Simulation summary

Compound & Symmetry & Theory & Result \\
\hline
Ge1 Se5 V2 & P21/m & r2SCAN+rVV10 & conventional cell volume 357.3 Å³; number of atoms in the cell 16 \\
Hf4AuCuAl6 & C2/m & DFT (PBEsol) & conventional cell volume 398.7 Å³; number of formula units Z 2 \\
NaMoF4 & P-1 & DFT (r2SCAN) & conventional cell volume 157.9 Å³; number of formula units Z 2 \\
Ca8Sb4H2O & I4/mmm & DFT (r2SCAN) & conventional cell volume (Z = 2) 724.8 Å³; volume per atom 24.16 Å³ \\
Al1 Ga1 Se5 & I-4 & DFT (PBEsol) & conventional cell volume (14 atoms) 332.6 Å³ \\
spinel CdIn2Se4 & - & r2SCAN+rVV10 & conventional cell volume (56 atoms) 1476 Å³; volume per atom 26.35 Å³ \\
Al1 Mg2 Na1 S1 Se3 & Cm & DFT (PBEsol) & conventional cell volume 401.8 Å³; number of atoms in the cell 16 \\
SiC & P-6m2 & non-SCC DFTB (tight binding) & conventional cell volume (Z = 1) 23.26 Å³; volume per atom 11.63 Å³ \\